Laboratory data

## CeIn3 (Pm-3m, Cu3Au type)
Lab-measured results
Sommerfeld coefficient: 150 mJ/(mol K²)

## CeAl3 (heavy fermion, low-temperature C/T extrapolated to 0 K)
Lab-measured results
Sommerfeld coefficient: 1200 mJ/(mol K²)

## PrRu4As12 (Im-3, filled skutterudite)
Lab-measured results
Sommerfeld coefficient: 70 mJ/(mol K²)

## NbSi2
Lab-measured results
Sommerfeld coefficient: 3.5 mJ/(mol K²)

## Ir
Lab-measured results
Sommerfeld coefficient: 3.2 mJ/(mol K²)

## Ga (pseudotetragonal)
Lab-measured results
Sommerfeld coefficient: 0.6 mJ/(mol K²)

## Cu1.8Mo6S8 (Chevrel phase)
Lab-measured results
Sommerfeld coefficient: 54 mJ/(mol K²)

## CeRu2Si2 (I4/mmm, ThCr2Si2 type)
Lab-measured results
Sommerfeld coefficient: 385 mJ/(mol K²)

## Ni5Zr (F-43m, AuBe5 type)
Lab-measured results
Sommerfeld coefficient: 34 mJ/(mol K²)

## Pd2Si
Lab-measured results
Sommerfeld coefficient: 1.7 mJ/(mol K²)

## U6Mn
Lab-measured results
Sommerfeld coefficient: 99 mJ/(mol K²)

## CeNiSn (zero field, C/T extrapolated linearly from 0.3-0.8 K to 0 K)
Lab-measured results
Sommerfeld coefficient: 57 mJ/(mol K²)

## UCu5 (from linear specific heat below 0.5 K, in magnetically ordered state)
Lab-measured results
Sommerfeld coefficient: 86 mJ/(mol K²)

## Ag (fcc)
Lab-measured results
Sommerfeld coefficient: 0.64 mJ/(mol K²)

## Ti0.5Pd0.31Fe0.19 (martensitic transformation suppressed)
Lab-measured results
Sommerfeld coefficient: 5.4 mJ/(mol K²)

## Rh0.38Cu0.62
Lab-measured results
Sommerfeld coefficient: 2.5 mJ/(mol K²)

## La
Lab-measured results
Sommerfeld coefficient: 9.8 mJ/(mol K²)

## UPd2Ga3 (P63/mmc, BaB2Pt3 type)
Lab-measured results
Sommerfeld coefficient: 230 mJ/(mol K²)

## NdOs4Sb12 (Im-3, filled skutterudite)
Lab-measured results
Sommerfeld coefficient: 520 mJ/(mol K²)

## MoC0.5 (β)
Lab-measured results
Sommerfeld coefficient: 2.9 mJ/(mol K²)

## HfNbReTiZr (Im-3m, bcc)
Lab-measured results
Sommerfeld coefficient: 28 mJ/(mol K²)

## Cu (fcc)
Lab-measured results
Sommerfeld coefficient: 0.69 mJ/(mol K²)

## UCu5
Lab-measured results
Sommerfeld coefficient: 210 mJ/(mol K²)

## Ca0.94La0.06MnO3
Lab-measured results
Sommerfeld coefficient: 1.9 mJ/(mol K²)

## Nb0.925Ru0.075
Lab-measured results
Sommerfeld coefficient: 4.9 mJ/(mol K²)

## Sn (I41/amd, β (white))
Lab-measured results
Sommerfeld coefficient: 1.8 mJ/(mol K²)

## LaPd3 (Pm-3m, AuCu3 type, fit including spin-fluctuation T^2 ln T term)
Lab-measured results
Sommerfeld coefficient: 1.7 mJ/(mol K²)

## Nb0.062Mo0.251Re0.202Ru0.374Rh0.110 (hcp)
Lab-measured results
Sommerfeld coefficient: 4.1 mJ/(mol K²)

## Mg2Si0.8Sn0.2 (1.7e+20 carriers per cm³, n-type, Sb-doped (y = 0.01))
Lab-measured results
Sommerfeld coefficient: 0.33 mJ/(mol K²)

## PrBa2Cu3O6.44 (linear term of insulating compound)
Lab-measured results
Sommerfeld coefficient: 60 mJ/(mol K²)

## U
Lab-measured results
Sommerfeld coefficient: 11 mJ/(mol K²)

## PrAg2In (Heusler, approximate, apparent heavy-fermion value, earlier lower-quality samples)
Lab-measured results
Sommerfeld coefficient: 6480 mJ/(mol K²)